- Co2CuAgAl4 (space group C222): r2SCAN meta-GGA mean distance from Ag to its 8 nearest neighbours 2.552 Å